Simulation summary

AgNCO (P21/m) (biaxial ε_∥ = +2%, (001) plane) was studied in rVV10, where its lowest optical phonon at the zone centre (negative if imaginary) equals 39.30 cm⁻¹.

Within HSE06, Hf2MoAu (P4/mmm) is found to have a lowest optical phonon at the zone centre (negative if imaginary) of 70.44 cm⁻¹.